Ba2InGaO4F2 [I4/mmm] / r2SCAN meta-GGA / unit cell volume 281.1 Å³ / number of atoms in the cell 20
Ga2CO [P-6m2] / DFT (PBEsol) / unit cell volume 46.41 Å³ / number of atoms in the cell 4
Ga4Al4P3As5 [Cm] / DFT (PBEsol) / unit cell volume (32 atoms) 697.8 Å³
Cs2TcFCl5 [I4mm] / DFT (PBEsol) / unit cell volume 504.9 Å³ / number of atoms in the cell 18
SnZn3O4 [Cm] / DFT (PBEsol) / unit cell volume 208.8 Å³ / number of formula units Z 2
Y4Si3GeO14 [Pm] / DFT (PBEsol) / unit cell volume (22 atoms) 285.0 Å³
Ag5Cr2F12 [P-1] / r2SCAN+U / unit cell volume (19 atoms) 266.8 Å³
Sc2Ru [I4/mmm] / r2SCAN meta-GGA / unit cell volume 119.0 Å³ / number of formula units Z 2
ScSb3Te6 [R-3m] / r2SCAN+rVV10 / unit cell volume (hexagonal axes) 1943 Å³ / number of atoms in the cell 60
Zr5TiO2 [C2] / r2SCAN meta-GGA / unit cell volume 276.0 Å³ / number of atoms in the cell 16
RhGe2 [Fm-3m] / PET-OMat-S (machine-learned potential) / unit cell volume 210.7 Å³ / number of atoms in the cell 12 / volume per atom 17.56 Å³
BaSrHfZrO6 [P42/mmc] / r2SCAN+D3(BJ)-ATM / unit cell volume 286.9 Å³ / number of atoms in the cell 20
Tl10SeI8 [P31m] / DFT (PBE) / unit cell volume (19 atoms) 845.9 Å³
Be5ZnO6 [Cm] / MACE-MPA-0 (machine-learned potential) / unit cell volume (24 atoms) 189.4 Å³
Na2MgSiS4 [C2/c] / r2SCAN+rVV10 / unit cell volume (Z = 8) 1379 Å³ / volume per atom 21.55 Å³
HfZr2N [Cmc21] / r2SCAN meta-GGA / unit cell volume (Z = 4) 286.4 Å³